Calculated properties

Crystal  Space group  Theory  Result
Ni4YZn  No. 187  r²SCAN  unit cell volume 82.32 Å³; number of formula units Z 1
RuSc2Zr  No. 44  r²SCAN  unit cell volume 162.8 Å³; number of formula units Z 2; volume per atom 20.35 Å³
Br4CsMgRb  No. 107  PET-OMat-S (machine-learned potential)  unit cell volume 521.1 Å³; number of formula units Z 2
CaMgTe2  No. 164  r²SCAN+rVV10  unit cell volume 115.9 Å³; number of formula units Z 1
HfSnTa2  No. 11  PBEsol  unit cell volume 157.9 Å³; number of atoms in the cell 8
Hf3Rh  No. 123  r²SCAN  unit cell volume (4 atoms) 78.12 Å³; volume per atom 19.53 Å³
ScRuAl  I4mm  r²SCAN  unit cell volume (6 atoms) 98.16 Å³
CoSnZn  No. 40  PBEsol  unit cell volume 197.7 Å³; number of formula units Z 4
SrO2 (strontium peroxide)  No. 62  r²SCAN+rVV10  unit cell volume (Z = 4) 178.4 Å³
Ti5Co6Cu  Immm  r²SCAN+rVV10  unit cell volume (Z = 2) 295.4 Å³
BeFeLi4N4  No. 23  r²SCAN  unit cell volume 183.0 Å³; number of atoms in the cell 20
GeO4Te  No. 65  PBE  unit cell volume (Z = 2) 147.2 Å³; volume per atom 12.27 Å³
NaH3Se2O6  P21/c  rVV10  unit cell volume (24 atoms) 282.7 Å³; volume per atom 11.78 Å³
Al4Co4Sn4Y  No. 139  PBE  unit cell volume (Z = 2) 426.7 Å³; volume per atom 16.41 Å³
GaInS3  No. 161  PET-OMat-S (machine-learned potential)  unit cell volume (hexagonal axes, Z = 6) 624.6 Å³
Br6IrNa2  No. 225  AM05  unit cell volume (Z = 4) 1044 Å³; volume per atom 29.00 Å³
Ca3Bi2  P-3m1  PET-OMAD-S (machine-learned potential)  unit cell volume 168.9 Å³; number of atoms in the cell 5; volume per atom 33.78 Å³
AlGaInSb4Y  No. 6  r²SCAN  unit cell volume 269.8 Å³; number of atoms in the cell 8
Nb2O5 (niobium pentoxide)  No. 1  r²SCAN  unit cell volume 792.4 Å³; number of formula units Z 8
AsNbRh  No. 62  HSE06  unit cell volume 181.8 Å³; number of atoms in the cell 12
As2CaCdMg  No. 156  r²SCAN  unit cell volume (Z = 1) 118.6 Å³
Rb2MnCl5  P4/mmm  r²SCAN  unit cell volume (Z = 1) 244.3 Å³
F2La2SSe  No. 44  PET-MAD-S 1.6 (machine-learned potential)  unit cell volume (Z = 2) 247.5 Å³
Cd2HgS4Sn  No. 25  r²SCAN0+SOC  unit cell volume (8 atoms) 216.9 Å³